According to r²SCAN + SOC, electrons in CuSnAsS4 in Imma (remark: The undoped crystal's own electrons and holes change the coefficient by 10 μV/K or more up to 10¹⁹ per cm³ at 600 K and up to 10²⁰ at 900 K, and the second set's often at heavier doping and lower temperature too. Those values hang on the gap, and on giving electrons and holes the same relaxation time. r2SCAN usually makes a gap too narrow. HSE06 gives these bands a gap of 0.66 eV) has a Seebeck coefficient S at T = 600 K and doping concentration 1e+18 cm⁻³ of -121 μV/K, a Seebeck coefficient S at T = 600 K and doping concentration 1e+19 cm⁻³ of -248 μV/K, a Seebeck coefficient S at T = 600 K and doping concentration 1e+20 cm⁻³ of -179 μV/K and a Seebeck coefficient S at T = 600 K and doping concentration 1e+21 cm⁻³ of -44 μV/K.

At the r²SCAN + SOC level, electrons in the conduction band of PdSi3P2 in P1 (remark: The undoped crystal's own electrons and holes change the coefficient by 10 μV/K or more up to 10¹⁸ per cm³ at 300 K, up to 10¹⁹ at 600 K and up to 10²⁰ at 900 K, and the second set's often at heavier doping and lower temperature too. Those values hang on the gap, and on giving electrons and holes the same relaxation time. r2SCAN usually makes a gap too narrow. HSE06 gives these bands a gap of 0.35 eV) shows a Seebeck coefficient S at T = 600 K and doping concentration 1e+18 cm⁻³ of -27 μV/K, a Seebeck coefficient S at T = 600 K and doping concentration 1e+19 cm⁻³ of -113 μV/K and a Seebeck coefficient S at T = 600 K and doping concentration 1e+20 cm⁻³ of -104 μV/K.

According to r²SCAN + SOC, valence-band holes in BaCaCr2O8 (barium calcium chromium oxide) in P-3m1 has a Seebeck coefficient S at T = 600 K and doping concentration 1e+18 cm⁻³ of 742 μV/K, a Seebeck coefficient S at T = 600 K and doping concentration 1e+19 cm⁻³ of 543 μV/K, a Seebeck coefficient S at T = 600 K and doping concentration 1e+20 cm⁻³ of 345 μV/K and a Seebeck coefficient S at T = 600 K and doping concentration 1e+21 cm⁻³ of 153 μV/K.

According to HSE06 + SOC, electrons in the conduction band of Sr2WO5 (strontium tungsten oxide) in Pnma has a Seebeck coefficient S at T = 600 K and doping concentration 1e+18 cm⁻³ of -722 μV/K, a Seebeck coefficient S at T = 600 K and doping concentration 1e+19 cm⁻³ of -524 μV/K, a Seebeck coefficient S at T = 600 K and doping concentration 1e+20 cm⁻³ of -324 μV/K and a Seebeck coefficient S at T = 600 K and doping concentration 1e+21 cm⁻³ of -120 μV/K.

According to HSE06 + SOC, valence-band holes in Zn2Sn2SbAs3 in C2 has a Seebeck coefficient S at T = 600 K and doping concentration 1e+18 cm⁻³ of 472 μV/K, a Seebeck coefficient S at T = 600 K and doping concentration 1e+19 cm⁻³ of 295 μV/K, a Seebeck coefficient S at T = 600 K and doping concentration 1e+20 cm⁻³ of 147 μV/K and a Seebeck coefficient S at T = 600 K and doping concentration 1e+21 cm⁻³ of 62 μV/K.